First-principles data

Calculations on a cubic TiW(100) [bcc (100)]/cubic BAs(110) stack with r2SCAN+rVV10 (remark: this method failed a lab check: work of separation) yield an interfacial work of separation of 3.01 J/m². Calculations on a tetragonal MgF₂(110)/hexagonal MoTe₂(0001) stack, lattice match 2 with r2SCAN+rVV10 yield an interfacial work of separation of 0.269 J/m², a shortest interatomic distance across the interface of 3.13 Å and an interface dipole barrier of -0.160 eV. With r2SCAN+rVV10, we obtain for a hexagonal Sr(0001)/cubic LaMg(111) stack an interfacial work of separation of 1.14 J/m², a shortest interatomic distance across the interface of 3.27 Å and a work function of Sr minus that of LaMg of -0.56 eV. With r2SCAN+rVV10, we obtain for P-6m2 InSe(0001) on I4/mmm Sm2O2Te(101) an interfacial work of separation of 0.41 J/m², a shortest interatomic distance across the interface of 3.11 Å and an interface dipole barrier of 0.89 eV. With r2SCAN+rVV10, we obtain for R-3c NdAlO3(10-14) on Pm-3m LaAlO3(110) an interfacial work of separation of 3.68 J/m², a shortest interatomic distance across the interface of 1.88 Å and an interface dipole barrier of 0.358 eV. With r2SCAN+rVV10, we obtain for I4mm BaSrTi2O6(110) [perovskite (100)] on Pnma YCuS2(100) an interfacial work of separation of 1.07 J/m², a shortest interatomic distance across the interface of 2.27 Å and an interface dipole barrier of -1.60 eV. Calculations on C2/m MgMoO4(110) on P42/mnm MgH2(101) with r2SCAN+rVV10 yield an interfacial work of separation of 0.76 J/m², a shortest interatomic distance across the interface of 1.91 Å and an interface dipole barrier of -0.54 eV. With r2SCAN+rVV10, we obtain for a cubic Nb(111)/trigonal BaMg₂Bi₂(0001) stack (remark: this method failed a lab check: work of separation) an interfacial work of separation of 2.42 J/m².